Computed values

Task: estimate the r2SCAN with HSE06 band edges result for RuW on amorphous Al2O3 (remark: a learned potential made the glass; doubtful).
Answer: p-type SBH 4.069 eV

Q: What does r2SCAN with HSE06 band edges give for the a-Al2O3/largely disordered LuW interface (remark: a learned potential made the glass; doubtful)?
A: The p-type SBH is 5.07 eV.

Task: estimate the r2SCAN with HSE06 band edges result for the a-ZrO2/crystalline Zr interface (remark: a learned potential made the glass; doubtful).
Answer: p-type SBH 4.211 eV

Q: What does r2SCAN with HSE06 band edges give for the a-ZrO2/Pd interface (remark: a learned potential made the glass; doubtful)?
A: The p-type SBH is 2.94 eV.

Q: What does r2SCAN with hybrid band edges give for a-Ta0.6Nb0.4O2.5 on a 4H-SiC substrate (remark: a learned potential made the glass)?
A: The valence-band edge of 4H-SiC above that of Ta0.6Nb0.4O2.5 is 2.084 eV.

Q: What does r2SCAN with HSE06 band edges give for the a-HfO2/Zn3Sr interface (remark: a learned potential made the glass; doubtful)?
A: The p-type SBH is 4.625 eV.

Task: estimate the r2SCAN with HSE06 band edges result for the a-ZrO2/crystalline Zr3VN4 interface, with 2 interfacial O atoms per nm² (remark: a learned potential made the glass; doubtful).
Answer: p-type SBH 4.001 eV

Task: estimate the r2SCAN with HSE06 band edges result for the a-ZrO2/largely disordered RuSr interface, with 2 interfacial O atoms per nm² (remark: a learned potential made the glass; doubtful).
Answer: p-type SBH 4.40 eV